Computed values

At the GGA-PBEsol level, CdZn$_4$S$_3$Se$_2$ in #160 shows a unit-cell volume (hexagonal axes, 30 atoms) of 643.1 Å³.
According to r²SCAN, ZnBeO$_2$ in #33 has a volume of the unit cell of 144.6 Å³ and a number of atoms in the cell of 16.
At the SG4 level, Sr$_2$PtNi$_3$ in #166 shows a cell volume V (hexagonal axes) of 307.9 Å³, a number of atoms in the cell of 18 and a volume per atom of 17.10 Å³.
According to r²SCAN, CuAg$_2$SbTe$_4$ in #65 has a unit cell volume of 401.4 Å³ and a number of atoms in the cell of 16.
At the r2SCAN+D4 level, Cu$_2$Se in #224 shows a volume of the conventional unit cell (Z = 2) of 136.9 Å³.
According to r2SCAN+D4, AgBiTe$_2$ in #166 has a unit cell volume (hexagonal axes) of 350.0 Å³, a number of atoms in the cell of 12 and a volume per atom of 29.17 Å³.
According to GGA-PBEsol, KIn$_3$Sb$_2$Te$_2$ in #115 has a unit cell volume of 311.5 Å³ and a number of atoms in the cell of 8.
According to rVV10, Sn2PtS5Se in Cm has a unit-cell volume of 408.1 Å³, a number of formula units Z of 2 and a volume per atom of 22.67 Å³.
According to GGA-PBE, GeSn$_2$N$_4$ in #122 has a unit-cell volume (Z = 4) of 388.0 Å³.
At the r²SCAN level, BaPtZn in #187 shows a unit-cell volume (Z = 1) of 78.28 Å³ and a volume per atom of 26.09 Å³.
According to r²SCAN, SrNiLiGa in #160 has a unit-cell volume (hexagonal axes) of 250.1 Å³, a number of formula units Z of 3 and a volume per atom of 20.84 Å³.
According to GGA-PBEsol, Cu$_8$AgPd$_5$In$_6$Sn$_4$ in #6 has a conventional cell volume of 446.1 Å³ and a number of atoms in the cell of 24.